Computed values

orthorhombic lanthanum nickel palladium arsenide La2NiPd3As4 [C222] was studied in PBEsol+DMFT, where its Sommerfeld coefficient equals 8.98 mJ/(mol K²).
In the lab, ZrNi5 (F-43m) shows a Sommerfeld coefficient of 34.5 mJ/(mol K²) (AuBe5 type). Within PBEsol+DMFT, AuBe5-type ZrNi5 [F-43m] is found to have a Sommerfeld coefficient of 36.480 mJ/(mol K²).
Measurements on Si3N4 (phase not stated) find a standard entropy of 64.2 J/(mol K) (298.15 K). beta-Si3N4 was studied in r²SCAN, where its entropy of lattice vibrations at 50 K equals 0.7 J/(mol K), its entropy of lattice vibrations at 100 K equals 6.3 J/(mol K), its entropy of lattice vibrations at 200 K equals 30.8 J/(mol K), its entropy of lattice vibrations at 298 K equals 60.2 J/(mol K), its entropy of lattice vibrations at 600 K equals 143.5 J/(mol K) and its entropy of lattice vibrations at 1000 K equals 221.2 J/(mol K).
Within PBEsol+DMFT, monoclinic V6Ga2CN [C2/m] is found to have a Sommerfeld coefficient of 22.82 mJ/(mol K²).
Within r²SCAN, Sr3CaCu2O6 [Cm] is found to have a Cv(50 K) of 40 J/(mol K), a Cv(100 K) of 121 J/(mol K), a Cv(200 K) of 217 J/(mol K), a Cv(298 K) of 254 J/(mol K), a Cv(600 K) of 287 J/(mol K) and a Cv(1000 K) of 295 J/(mol K).
monoclinic zirconium nitride Zr4N3 [C2/m] was studied in r²SCAN, where its distance to the convex hull equals 1 meV per atom, its E_coh per atom equals 7.01 eV/atom, its Fermi-level density of states equals 0.36 per eV per atom, its unrenormalised electronic heat capacity coefficient equals 5.95 mJ/(mol K²) and its theoretical density equals 6.97 g/cc.
Within r²SCAN, monoclinic yttrium vanadium zinc nitride Y2V4Zn3N3 [C2/c] is found to have a distance to the convex hull of 64 meV per atom, an E_coh per atom of 4.75 eV/atom, a Fermi-level density of states of 0.37 per eV per atom, an unrenormalised electronic heat capacity coefficient of 10.3 mJ/(mol K²) and a theoretical density of 6.35 g/cc.
monoclinic Ba2Mg6Al intermetallic [C2/m] was studied in r²SCAN, where its distance to the convex hull equals 79 meV per atom, its E_coh per atom equals 2.03 eV/atom, its Fermi-level density of states equals 0.58 per eV per atom, its unrenormalised electronic heat capacity coefficient equals 12.24 mJ/(mol K²) and its theoretical density equals 2.78 g/cc.